Computed values

r²SCAN+rVV10 predicts that C9H17NO2 in P-1 has a number of 2p electrons per nitrogen atom in filled states of 4.0 and a N 2p-band center vs. VBM (occupied states) of -6.89 eV.
r2SCAN predicts that the silver gold sulfide Ag5Au3S4 in P1 has a number of 4d electrons per silver atom in filled states of 9.8, an Ag 4d-band center vs. VBM (occupied states) of -3.80 eV, a number of 5d electrons per gold atom in filled states of 9.5, an Au 5d-band center vs. VBM (occupied states) of -3.82 eV, a number of 3p electrons per sulfur atom in filled states of 4.8 and a S 3p-band center vs. VBM (occupied states) of -3.61 eV.
r²SCAN+U predicts that SrCoPoO5 in C2/c has a number of 3d electrons per cobalt atom in filled states of 7.1, a Co 3d-band center vs. VBM (occupied states) of -2.70 eV, a number of 6p electrons per polonium atom in filled states of 1.3, a Po 6p-band center vs. VBM (occupied states) of -5.51 eV, a number of 2p electrons per oxygen atom in filled states of 5.1 and an O 2p-band center vs. VBM (occupied states) of -2.80 eV.
r2SCAN gives Ti2Ni2GaBi intermetallic in I-42d a number of 4p electrons per gallium atom in filled states of 2.7, a Ga 4p-band center vs. VBM (occupied states) of -2.15 eV, a number of 6s electrons per bismuth atom in filled states of 1.6, a Bi 6s-band center vs. VBM (occupied states) of -11.79 eV, a number of 6p electrons per bismuth atom in filled states of 3.8 and a Bi 6p-band center vs. VBM (occupied states) of -3.50 eV.
r2SCAN predicts that Nb2Fe3Rh intermetallic in P63/mmc has a number of 4d electrons per niobium atom in filled states of 4.3, a niobium 4d band centre (filled states only, Fermi level at zero) of -2.33 eV, a number of 3d electrons per iron atom in filled states of 6.7, an iron 3d band centre (filled states only, Fermi level at zero) of -2.94 eV, a number of 4d electrons per rhodium atom in filled states of 8.2 and a rhodium 4d band centre (filled states only, Fermi level at zero) of -3.55 eV.
r2SCAN predicts that the radium actinium palladium oxide RaAc2PdO5 in P4/mbm has a number of 2p electrons per oxygen atom in filled states of 4.8 and an O 2p-band center vs. VBM (occupied states) of -2.21 eV.
r²SCAN+U predicts that Na2GaCrO4 in P2/m has a number of 4s electrons per gallium atom in filled states of 0.5, a Ga 4s-band center vs. VBM (occupied states) of -5.95 eV, a number of 4p electrons per gallium atom in filled states of 0.7, a Ga 4p-band center vs. VBM (occupied states) of -4.17 eV, a number of 3d electrons per chromium atom in filled states of 4.1 and a Cr 3d-band center vs. VBM (occupied states) of -1.83 eV.
r2SCAN gives Ti6FePd intermetallic in C2/m a number of 3d electrons per titanium atom in filled states of 3.0, a titanium 3d band centre (filled states only, Fermi level at zero) of -1.50 eV, a number of 3d electrons per iron atom in filled states of 7.0, an iron 3d band centre (filled states only, Fermi level at zero) of -2.14 eV, a number of 4d electrons per palladium atom in filled states of 9.2 and a palladium 4d band centre (filled states only, Fermi level at zero) of -3.66 eV.
r2SCAN predicts that Rh4Ir3Cu intermetallic in C2/m has a number of 4d electrons per rhodium atom in filled states of 8.2, a rhodium 4d band centre (filled states only, Fermi level at zero) of -3.17 eV, a number of 5d electrons per iridium atom in filled states of 7.8, an iridium 5d band centre (filled states only, Fermi level at zero) of -3.70 eV, a number of 3d electrons per copper atom in filled states of 9.7 and a copper 3d band centre (filled states only, Fermi level at zero) of -2.75 eV.
r2SCAN predicts that CoRh4Ga5 intermetallic in P4/mmm has a number of 4p electrons per gallium atom in filled states of 2.1 and a gallium 4p band centre (filled states only, Fermi level at zero) of -4.79 eV.
r2SCAN predicts that PdPtIn2 intermetallic in P4/mmm has a number of 5p electrons per indium atom in filled states of 2.1 and an indium 5p band centre (filled states only, Fermi level at zero) of -4.30 eV.
r2SCAN gives La5CuPb3 intermetallic in P63/mcm a number of 5d electrons per lanthanum atom in filled states of 2.1, a lanthanum 5d band centre (filled states only, Fermi level at zero) of -1.53 eV, a number of 4f electrons per lanthanum atom in filled states of 0.1, a lanthanum 4f band centre (filled states only, Fermi level at zero) of -1.19 eV, a number of 3d electrons per copper atom in filled states of 9.7 and a copper 3d band centre (filled states only, Fermi level at zero) of -3.16 eV.
r²SCAN+rVV10 gives Ba2PAt in R-3m a number of 5p electrons per barium atom in filled states of 6.0, a Ba 5p-band center vs. VBM (occupied states) of -12.74 eV, a number of 3p electrons per phosphorus atom in filled states of 5.0, a P 3p-band center vs. VBM (occupied states) of -0.29 eV, a number of 6p electrons per astatine atom in filled states of 5.7 and an At 6p-band center vs. VBM (occupied states) of -3.03 eV.
r2SCAN gives Mg2Co5B4 in Fmmm a number of 3d electrons per cobalt atom in filled states of 7.9, a cobalt 3d band centre (filled states only, Fermi level at zero) of -2.32 eV, a number of 2p electrons per boron atom in filled states of 2.8 and a boron 2p band centre (filled states only, Fermi level at zero) of -4.13 eV.
r2SCAN gives TiVCrMn intermetallic in P4mm a number of 3d electrons per titanium atom in filled states of 2.9, a titanium 3d band centre (filled states only, Fermi level at zero) of -1.63 eV, a number of 3d electrons per vanadium atom in filled states of 3.9, a vanadium 3d band centre (filled states only, Fermi level at zero) of -1.70 eV, a number of 3d electrons per chromium atom in filled states of 5.2 and a chromium 3d band centre (filled states only, Fermi level at zero) of -1.72 eV.
r2SCAN gives the hafnium zirconium nitride Hf3ZrN2 in P-3m1 a number of 5d electrons per hafnium atom in filled states of 2.7, a hafnium 5d band centre (filled states only, Fermi level at zero) of -2.22 eV, a number of 4d electrons per zirconium atom in filled states of 2.8, a zirconium 4d band centre (filled states only, Fermi level at zero) of -2.04 eV, a number of 2p electrons per nitrogen atom in filled states of 4.1 and a nitrogen 2p band centre (filled states only, Fermi level at zero) of -5.18 eV.
r²SCAN+U gives Li6MnV3(PO4)6 in P1 a number of 3d electrons per manganese atom in filled states of 5.2, a Mn 3d-band center vs. VBM (occupied states) of -2.42 eV, a number of 3d electrons per vanadium atom in filled states of 3.0, a V 3d-band center vs. VBM (occupied states) of -3.04 eV, a number of 3p electrons per phosphorus atom in filled states of 1.0 and a P 3p-band center vs. VBM (occupied states) of -6.72 eV.
r2SCAN predicts that Hf2IrCu intermetallic in Fm-3m has a number of 5d electrons per hafnium atom in filled states of 3.1, a hafnium 5d band centre (filled states only, Fermi level at zero) of -3.03 eV, a number of 5d electrons per iridium atom in filled states of 7.9, an iridium 5d band centre (filled states only, Fermi level at zero) of -3.69 eV, a number of 3d electrons per copper atom in filled states of 9.7 and a copper 3d band centre (filled states only, Fermi level at zero) of -3.55 eV.
r2SCAN predicts that Er3CuGeS7 in P63 has a number of 3p electrons per sulfur atom in filled states of 4.7 and a S 3p-band center vs. VBM (occupied states) of -2.84 eV.
r2SCAN predicts that La2InAl2 intermetallic in P4/mbm has a number of 5p electrons per indium atom in filled states of 2.2, an indium 5p band centre (filled states only, Fermi level at zero) of -2.01 eV, a number of 3p electrons per aluminum atom in filled states of 2.1 and an aluminum 3p band centre (filled states only, Fermi level at zero) of -1.90 eV.
r2SCAN predicts that the zirconium cobalt germanide Zr4CoGe in P4/mcc has a number of 4d electrons per zirconium atom in filled states of 3.1, a zirconium 4d band centre (filled states only, Fermi level at zero) of -1.52 eV, a number of 3d electrons per cobalt atom in filled states of 7.9, a cobalt 3d band centre (filled states only, Fermi level at zero) of -1.89 eV, a number of 4s electrons per germanium atom in filled states of 1.3 and a germanium 4s band centre (filled states only, Fermi level at zero) of -8.83 eV.
r2SCAN predicts that Mg2PtIn intermetallic in P63/mmc has a number of 5d electrons per platinum atom in filled states of 9.3, a platinum 5d band centre (filled states only, Fermi level at zero) of -3.46 eV, a number of 5s electrons per indium atom in filled states of 1.5, an indium 5s band centre (filled states only, Fermi level at zero) of -5.95 eV, a number of 5p electrons per indium atom in filled states of 2.9 and an indium 5p band centre (filled states only, Fermi level at zero) of -2.93 eV.
r2SCAN predicts that Pd2AuGa intermetallic in Fmmm has a number of 4d electrons per palladium atom in filled states of 9.3, a palladium 4d band centre (filled states only, Fermi level at zero) of -2.91 eV, a number of 5d electrons per gold atom in filled states of 9.6, a gold 5d band centre (filled states only, Fermi level at zero) of -4.81 eV, a number of 4s electrons per gallium atom in filled states of 1.3 and a gallium 4s band centre (filled states only, Fermi level at zero) of -6.66 eV.
r²SCAN+U gives Bi3CoO6 in Cmc21 a number of 6s electrons per bismuth atom in filled states of 1.8, a Bi 6s-band center vs. VBM (occupied states) of -8.34 eV, a number of 6p electrons per bismuth atom in filled states of 1.3, a Bi 6p-band center vs. VBM (occupied states) of -3.79 eV, a number of 3d electrons per cobalt atom in filled states of 6.9 and a Co 3d-band center vs. VBM (occupied states) of -4.57 eV.